TiNbO$_4$ (space group Cmmm) was studied in SevenNet-0 (machine-learned potential), where its unit cell volume equals 137.8 Å³ and its number of atoms in the cell equals 12.
Within DFT-PBEsol, CoPtCu2Al4 (space group P4mm) is found to have a unit cell volume (Z = 1) of 102.9 Å³ and a volume per atom of 12.86 Å³.
Within DFT (LDA), GaAl$_2$P$_3$ (space group P3m1) is found to have a unit cell volume (6 atoms) of 119.5 Å³.
Within MACE-MPA-0 (machine-learned potential), UIrSb (space group F$\bar{4}$3m) is found to have a unit cell volume (Z = 4) of 280.9 Å³.
Ti2Pt2GeSi (space group R3m) was studied in MACE-MPA-0 (machine-learned potential), where its unit cell volume (hexagonal axes) equals 315.8 Å³ and its number of atoms in the cell equals 18.
Within PET-MAD-S 1.6 (machine-learned potential), Na$_3$Li$_3$TePo$_2$ (space group Imm2) is found to have a unit cell volume of 523.2 Å³, a number of formula units Z of 2 and a volume per atom of 29.06 Å³.
Within r2SCAN+rVV10, difluorochloronium tetrafluoroborate (space group Amm2) is found to have a unit cell volume (Z = 2) of 213.4 Å³.
LiCu (space group P4/mmm) was studied in DFT-PBE, where its unit cell volume (2 atoms) equals 26.18 Å³.
Within DFT-PBEsol, ordered Ga$_{0.75}$Al$_{0.25}$N (space group P3m1) is found to have a unit cell volume (8 atoms) of 89.19 Å³ and a volume per atom of 11.15 Å³.
antifluorite lithium sulfide (space group Fm$\bar{3}$m) was studied in DFT-r2SCAN, where its unit cell volume (12 atoms) equals 184.3 Å³.
Ge$_2$SiSe$_3$ (space group Cm) was studied in r2SCAN+rVV10, where its unit cell volume equals 268.0 Å³ and its number of atoms in the cell equals 12.
iron platinum (space group Pmma) was studied in PET-OMat-S (machine-learned potential), where its unit cell volume equals 56.06 Å³ and its number of formula units Z equals 2.